DFT results

crystal; space group; method; remark; magnetic moment [μB/formula unit]
Cu₂LuLi₂Te₄; R3̄m; r2SCAN+D4; -; 0.00
TiAl₂S₄; P31m; r2SCAN+rVV10; -; 0.00
CuNi(CN)4; Cmcm; r2SCAN+rVV10; -; 0.00
CoAg₂Sr₂O₂S₂; I4/mmm; DFT-HSE06; another spin order may be lower; 2.91
Sr2FeNbO6; I4/m; AM05+U; not the ground state; 4.98
Sn₃Se₅; C2/m; r2SCAN+rVV10; -; 0.00
PbFe; P6/mmm; DFT-HSE06; another spin order may be lower; 2.95
Nb₂RbCsO₆; R3m; DFT-r2SCAN; -; 0.00
Ni₅Co; P6̄m2; WC; -; 4.91
Fe₉Ti₂Sc; R3̄m; DFT-r2SCAN; -; 17.50
AgMg2GaTe4; I-42m; r2SCAN+rVV10; -; 0.00
SnS₂; I4₁/amd; r2SCAN+rVV10; -; 0.00
Be₂CdCaF₈; I4̄m2; DFT-r2SCAN; -; 0.00
MgHf14N14Cl14; R-3; DFT-r2SCAN; -; 0.00
InTlS₂; R3̄m; DFT-HSE06; -; 0.00
rock salt ThC; Fm3̄m; DFT-r2SCAN; -; 0.00
Ga₅Rh₉; C2/m; DFT-PBE; -; 0.00
VAlAs₂O₆; R3; r2SCAN+rVV10; the magnetic order is undecided; 2.0
LaCo2Ga2B; P4/mmm; DFT (LDA); -; 1.30
Ca3Mo2O7; Cmc21; DFT-HSE06; -; 0.00
AlCo₇Nb₃Ti; R3m; DFT-r2SCAN; another spin order may be lower; 9.13
HoH; P42/mmc; DFT-r2SCAN; 4f moments left out; 0.00
AgPdEuAs₂; P4/nmm; DFT-PBE; another spin order may be lower; 6.82
KBiS2; R-3m; rev-vdW-DF2; -; 0.00